Calculated properties

orthorhombic AgCs2I3 (Pnma) by r2SCAN+rVV10 (remark: without LO-TO splitting) → highest phonon wavenumber at q = 0 (without LO–TO splitting) 116 1/cm
orthorhombic In2GaZnAu4Sr2 (C222) by GGA-PBEsol (remark: without LO-TO splitting) → highest phonon wavenumber at q = 0 (without LO–TO splitting) 171 1/cm